Computed values

G₀W₀@r²SCAN (with r²SCAN's spin-orbit coupling added) run on zinc-blende GaAs (F4̄3m) finished: smallest vertical gap minus band gap by single-shot GW including spin-orbit effects = 0.00 eV